According to rev-vdW-DF2, monoclinic HfZrTi<sub>2</sub>S<sub>4</sub>Se<sub>4</sub> in C2/m has a volume of the conventional unit cell of 531.6 Å³, a number of formula units Z of 2 and a volume per atom of 22.15 Å³.

According to DFT (r2SCAN), trigonal Na<sub>3</sub>La<sub>2</sub>Th in P-3m1 has a volume of the conventional unit cell (6 atoms) of 218.4 Å³.

According to PET-OMAD-S (machine-learned potential), hexagonal Pt<sub>2</sub>BiSn in P-6m2 has a volume of the conventional unit cell (Z = 1) of 85.19 Å³.

At the DFT (r2SCAN) level, tetragonal ordered Hf<sub>0.5</sub>Ti<sub>0.5</sub>O<sub>2</sub> in I4<sub>1</sub>md shows a volume of the conventional unit cell (24 atoms) of 275.5 Å³.

According to hybrid DFT (HSE06), Ca3Hf2S7 in I4/mmm has a volume of the conventional unit cell of 573.1 Å³ and a number of atoms in the cell of 24.

At the r2SCAN+rVV10 level, tetragonal Cu<sub>4</sub>TiSe<sub>4</sub> in I-42m shows a volume of the conventional unit cell of 349.0 Å³ and a number of atoms in the cell of 18.

According to WC, tetragonal TaRuRhCu in P4mm has a volume of the conventional unit cell of 56.33 Å³ and a number of formula units Z of 1.

At the DFT (PBEsol) level, tetragonal ZrTi<sub>2</sub>CuGa<sub>2</sub> in I4/mmm shows a volume of the conventional unit cell (24 atoms) of 375.0 Å³.

According to r2SCAN+rVV10, monoclinic AuGeSe<sub>3</sub> in P2<sub>1</sub>/m has a volume of the conventional unit cell of 1018 Å³, a number of formula units Z of 8 and a volume per atom of 25.46 Å³.

According to HSEsol, tetragonal gallium orthoarsenate in I-4 has a volume of the conventional unit cell of 196.3 Å³ and a number of atoms in the cell of 12.

According to bond-order (force field), wurtzite zinc telluride has a volume of the conventional unit cell of 109.6 Å³, a number of formula units Z of 2 and a volume per atom of 27.41 Å³.

At the DFT (r2SCAN) level, rock-salt calcium monoselenide in Fm-3m shows a volume of the conventional unit cell (8 atoms) of 209.9 Å³ and a volume per atom of 26.24 Å³.

At the PET-OMat-S (machine-learned potential) level, ilmenite-type NaNbO3 in R-3 shows a volume of the conventional unit cell (hexagonal axes) of 405.7 Å³, a number of atoms in the cell of 30 and a volume per atom of 13.52 Å³.

At the DFT (r2SCAN) level, monoclinic PaCoGe in C2/m shows a volume of the conventional unit cell of 219.0 Å³ and a number of atoms in the cell of 12.

At the MACE-MPA-0 (machine-learned potential) level, tetragonal MnSn<sub>4</sub>Se<sub>5</sub> in I4 shows a volume of the conventional unit cell of 526.6 Å³ and a number of atoms in the cell of 20.

According to DFT (PBEsol), orthorhombic HfSi<sub>2</sub>C<sub>3</sub> in Cmc2<sub>1</sub> has a volume of the conventional unit cell of 281.6 Å³ and a number of atoms in the cell of 24.

According to DFT (r2SCAN), Pd2Al3 in P63/mmc has a volume of the conventional unit cell (Z = 2) of 169.7 Å³.

According to DFT (PBEsol), ZnHgSSe in P3m1 has a volume of the conventional unit cell of 95.49 Å³, a number of formula units Z of 1 and a volume per atom of 23.87 Å³.

According to r2SCAN+rVV10, Ba3Si6O12N2 in P-3 has a volume of the conventional unit cell of 312.6 Å³ and a number of atoms in the cell of 23.

At the DFT (PBEsol) level, trigonal Co<sub>3</sub>NiAg<sub>4</sub>Cu<sub>8</sub> in P3m1 shows a volume of the conventional unit cell of 201.5 Å³, a number of formula units Z of 1 and a volume per atom of 12.59 Å³.

According to PET-OMAD-S (machine-learned potential), orthorhombic AgAsSe in Pnma has a volume of the conventional unit cell (Z = 4) of 299.5 Å³.

According to DFT-LDA, orthorhombic barium carbonate in Pnma has a volume of the conventional unit cell of 289.2 Å³ and a number of atoms in the cell of 20.

According to DFT (r2SCAN), Eu2ZnN2 in I4/mmm has a volume of the conventional unit cell (10 atoms) of 168.1 Å³.

According to DFT (r2SCAN), monoclinic AlWO<sub>4</sub> in C2/m has a volume of the conventional unit cell (24 atoms) of 237.4 Å³.